First-principles data

formula	symmetry	method	result
RhInSn intermetallic	No. 139	r2SCAN meta-GGA	reflectivity at 450 nm 44 %; reflectivity at 550 nm 46 %; reflectivity at 633 nm 49 %; reflectivity at 650 nm 49 %
La2MgPd4Sn3	P-4m2	r2SCAN meta-GGA	imaginary part of the dielectric constant due to interband transitions at 3 eV 9.0; imaginary part of the dielectric constant due to interband transitions at 5 eV 6.6